[r2SCAN with HSE06 band edges] interface between Hf and ZnS (110) (remark: this method failed a lab check: a barrier's change between two contacts on one III–V crystal; this method failed a lab check: a barrier's change between two nitrides or other such compounds on Si or Ge): n-type Schottky barrier = 0.854 eV, p-type Schottky barrier = 2.50 eV
[r²SCAN] LaGaO (space group Cmcm), (130) surface plane: electron work function = 2.48 eV